Simulation summary

Formula, Symmetry, Theory, Mean linear thermal expansion from 300 to 1000 K [ppm/K], Electrons part of thermal expansion [ppm/K], Mean Gruneisen parameter at 300 K, Thermal pressure at 300 K [MPa/K]
PdLa, "Cmcm, orthorhombic", r²SCAN, 13.3, 0.1, 1.65, 2.7